| compound | space group | method | remark | result |
|---|---|---|---|---|
| trigonal Sc6O | P-31m | DFT (r2SCAN) | - | magnetic moment per formula unit 0.00 μB |
| rhombohedral InAl4Bi2Sb3 | R3m | HSE06+D3 | - | total magnetic moment per formula unit 0.00 μB |
| CuZn(SO4)2 | C2/m | DFT (r2SCAN) | - | total magnetic moment per formula unit 0.00 μB |
| cubic NiAg | Pm-3m | DFT-PBEsol | - | net moment per formula unit 0.18 μB |
| NiAs-type nickel antimonide | - | r²SCAN+rVV10 | - | magnetic moment per formula unit 0.00 μB |
| monoclinic Ti2Cr4Ge3C3 | C2/c | DFT (r2SCAN) | - | net moment per formula unit 0.00 μB |
| Rb2NaVF6 | Fm-3m | r²SCAN+U | the magnetic order is undecided | total spin moment per formula unit 2.0 μB |
| cubic BaSrRu2O6 | Fm-3m | DFT-PBEsol | another spin order may be lower | total magnetic moment per formula unit 3.17 μB |
| monoclinic Mn4PAs3 | Pm | HSE12s | another spin order may be lower | magnetic moment 13.64 μB per formula unit |
| trigonal HfTaNb4 | P-3m1 | DFT (r2SCAN) | - | magnetic moment 0.00 μB per formula unit |
| trigonal B3AsO6 | P31m | r²SCAN+rVV10 | - | net magnetic moment 0.00 μB per formula unit |
| rhombohedral Li4Cr3NiO8 | R-3m | DFT-PBEsol | not the ground state; doubtful | total spin moment per formula unit 10.00 μB |